- As1 Si1 Ta1 (P4/nmm): DFT (PBE) cell volume V (Z = 2) 98.13 Å³